DFT results

CsRb2Hf3Ge3TaO16 in Cmc21 by r²SCANh -> electronic permittivity 2.48, lowest optical vibration at Γ 16 cm⁻¹, highest vibration at Γ, with the longitudinal shift 897 cm⁻¹